First-principles data

| Compound | Space group | Method | Remark | Result |
|---|---|---|---|---|
| Co3InAl2 | P4/mmm | MACE-MPA-0 (machine-learned potential) | - | volume of the conventional unit cell (Z = 1) 76.76 Å³ |
| rhombohedral Al1 Sb6 Sc5 | R3 | MACE-MPA-0 (machine-learned potential) | - | cell volume (hexagonal axes) 1137 Å³; number of atoms in the cell 36 |
| monoclinic La5 O9 Sc1 | Cm | MACE-MPA-0 (machine-learned potential) | - | unit cell volume (Z = 2) 485.0 Å³ |
| V5WO15 | Cm | SCAN | - | unit cell volume 532.6 Å³; number of formula units Z 2 |
| cubic Gd1 Lu1 Pd2 | Fm3̄m | r²SCAN | - | unit cell volume (16 atoms) 335.5 Å³; volume per atom 20.97 Å³ |
| tetragonal Ag1 In2 Sn2 | I4mm | r²SCAN | doubtful: this method may have relaxed the cell to another structure than the given one | unit cell volume (10 atoms) 246.5 Å³; volume per atom 24.65 Å³ |
| Ba2InO3Br | P4/nmm | GGA-PBEsol | - | volume of the unit cell (Z = 2) 275.1 Å³ |
| wurtzite BeO | P63mc | PBEsol+D3(BJ) | - | volume of the conventional unit cell (Z = 2) 27.56 Å³; volume per atom 6.889 Å³ |
| cubic Al1 Cu2 Fe1 | Fm3̄m | AM05 | not the ground state | volume of the unit cell (16 atoms) 192.9 Å³ |
| CeAg3Cl7 | Cm | r²SCAN+rVV10 | - | volume of the conventional unit cell (Z = 2) 574.6 Å³ |
| tetragonal Ga1 Mn2 Si1 | P4/mmm | r²SCAN | - | volume of the conventional unit cell (Z = 4) 208.8 Å³ |
| 1T-PdTe₂ | - | GGA-PBEsol | - | unit cell volume (3 atoms) 71.23 Å³; volume per atom 23.74 Å³ |